* Ga2Se5 in I4/m, #87: HSE06 calculated band gap 2.33 eV